DFT results

- Cs2BaTe2 (P-3m1): r2SCAN volume of the conventional unit cell 254.2 Å³, number of atoms in the cell 5
- rhombohedral KNiSe2 (R-3m): r2SCAN volume of the conventional unit cell (hexagonal axes, 12 atoms) 267.8 Å³